Crystal & Symmetry & Method & Remark & Total spin moment [μB/formula unit] \\
\hline
Al2RuVO6 & P63/mmc & r2SCAN+U & - & 0.00 \\
Na2Li4LaSb2As & R3m & r2SCAN+rVV10 & - & 0.00 \\
CaGd2Al2O7 & I4/mmm & r2SCAN & - & 0.00 \\
UAg$_{3}$Cl$_{2}$F$_{6}$ & C2/m & r2SCAN+U & - & 1.00 \\
Sr$_{7}$Ge$_{6}$ & No. 62 & r2SCAN & - & 0.64 \\
MoVS$_{4}$ & No. 187 & LDA & - & 0.00 \\
RuH$_{3}$ & No. 167 & r2SCAN & another spin order may be lower & 0.88 \\
anti-Ruddlesden-Popper Ca$_{4}$Sb$_{2}$O & No. 139 & r2SCAN & - & 0.00 \\